DFT results

amorphous Ge36As14Se50
functional: r2SCAN+D3
remark: a learned potential made the glass
formation energy: -0.111 eV/atom

MnPtTeO6 (P-31c, trigonal), (0001) surface, terminated by a half layer of Mn, with 3 O beneath, from the bulk band edges
functional: HSE
surface electron affinity: 3.75 eV